{"formula": "RbCs₄Cl₃Br₂", "sg": "P4/mmm", "xc": "DFT-PBE", "unit cell volume [Å³]": 381.4, "number of atoms in the cell": 10}
{"formula": "CsCl-type TiCu", "xc": "EAM (force field)", "cell volume V (2 atoms) [Å³]": 29.38}
{"formula": "CdZnSe₂", "sg": "P3m1", "xc": "PBE+D3", "unit cell volume [Å³]": 103.2, "number of formula units Z": 1}
{"formula": "Ta₂Co₄RhIr", "sg": "P4/mmm", "xc": "DFT-r2SCAN", "volume of the unit cell (Z = 1) [Å³]": 103.7}
{"formula": "Ir₅Al", "sg": "P4/mmm", "xc": "PET-OMat-S (machine-learned potential)", "volume of the unit cell [Å³]": 89.30, "number of atoms in the cell": 6, "volume per atom [Å³]": 14.88}
{"formula": "Ca₅Y₃S₈", "sg": "R3̄m", "xc": "DFT-r2SCAN", "volume of the unit cell (hexagonal axes) [Å³]": 1061, "number of formula units Z": 3, "volume per atom [Å³]": 22.10}
{"formula": "Pd₂CuSn₄", "sg": "C2/m", "xc": "PET-OMAD-S (machine-learned potential)", "conventional cell volume (Z = 2) [Å³]": 285.3, "volume per atom [Å³]": 20.38}
{"formula": "SiC", "sg": "P3m1", "xc": "MACE-MPA-0 (machine-learned potential)", "volume of the unit cell (10 atoms) [Å³]": 105.7}
{"formula": "Ag₂Ga₂Te₃S", "sg": "C2", "xc": "DFT-HSE06", "conventional cell volume (16 atoms) [Å³]": 453.8}
{"formula": "HfCu₅Al₇", "sg": "Imm2", "xc": "DFT-r2SCAN", "unit cell volume [Å³]": 365.3, "number of formula units Z": 2}
{"formula": "VRuB₂", "sg": "Pmc2₁", "xc": "DFT-r2SCAN", "cell volume [Å³]": 74.72, "number of atoms in the cell": 8, "volume per atom [Å³]": 9.340}
{"formula": "post-perovskite calcium iridate", "xc": "r2SCAN, at 300 K with vibrations", "cell volume V [Å³]": 228.4, "number of atoms in the cell": 20}
{"formula": "CuAgO₃", "sg": "C2", "xc": "DFT-r2SCAN", "conventional cell volume [Å³]": 224.2, "number of formula units Z": 4}
{"formula": "Ga₅PAs₂Sb₂", "sg": "R3m", "xc": "DFT-r2SCAN", "unit-cell volume (hexagonal axes) [Å³]": 738.8, "number of formula units Z": 3, "volume per atom [Å³]": 24.63}
{"formula": "SrCa₂C₃S", "sg": "P2₁", "xc": "DFT-r2SCAN", "cell volume V (14 atoms) [Å³]": 255.2}
{"formula": "Hf₄AuIn₃", "sg": "I4/mmm", "xc": "BEEF-vdW", "unit cell volume [Å³]": 339.5, "number of atoms in the cell": 16, "volume per atom [Å³]": 21.22}
{"formula": "Sc₆Ni₇Ga₁₆", "sg": "Fm3̄m", "xc": "DFT-PBE", "unit cell volume (116 atoms) [Å³]": 1791, "volume per atom [Å³]": 15.44}
{"formula": "face-centered cubic platinum", "xc": "DFT-PBE", "unit cell volume [Å³]": 62.57, "number of atoms in the cell": 4}
{"formula": "Ba₂IrAl", "sg": "R3m", "xc": "rev-vdW-DF2", "unit-cell volume (hexagonal axes) [Å³]": 434.3, "number of formula units Z": 3}
{"formula": "CsNb3O6", "sg": "P-62m", "xc": "DFT-r2SCAN", "volume of the conventional unit cell [Å³]": 172.0, "number of atoms in the cell": 10}
{"formula": "Cs₂N₃I", "sg": "P4/mbm", "xc": "PET-MAD-S 1.6 (machine-learned potential)", "unit-cell volume (12 atoms) [Å³]": 364.5, "volume per atom [Å³]": 30.37}
{"formula": "MnZn", "sg": "P4/mmm", "xc": "DFT-PBEsol", "unit-cell volume (Z = 1) [Å³]": 25.45}
{"formula": "MgCdY₆Zn₄", "sg": "P4/mmm", "xc": "DFT-HSE06", "unit cell volume (12 atoms) [Å³]": 293.1}
{"formula": "Mg4ZnGa", "sg": "R-3m", "xc": "DFT-r2SCAN", "cell volume (hexagonal axes, Z = 3) [Å³]": 399.8}